Crystal & Space group & Functional & Magnetic moment [μB per formula unit] \\
\hline
Mg15BeO16 & P42/mmc & r²SCAN0 & 0.00 \\